Simulation summary

Compound & Space group & Method & Remark & Result \\
\hline
orthorhombic La$_3$Mg$_2$Pd$_2$Si$_4$ & #71 & r²SCAN & metallic, and in good metals electrons carry most of the heat & bulk over shear modulus 1.92; longitudinal sound speed 5.15 km/s; transverse sound speed 2.86 km/s; mean sound speed 3.18 km/s; Debye temperature 338 K; minimum lattice thermal conductivity 0.77 W/(m K) \\
hexagonal Zr$_6$CoGe$_2$ & #189 & r²SCAN & - & energy of formation -0.56 eV per atom \\
tetragonal Ag$_4$In$_3$ & #139 & r²SCAN & - & nearest neighbours (Ag–In) 2.86 Å \\
orthorhombic ZnSO$_4$·7H$_2$O & #19 & r2SCAN+D3 & - & elastic constant C33 36.8 GPa; elastic constant C44 12.0 GPa; elastic constant C66 19.7 GPa \\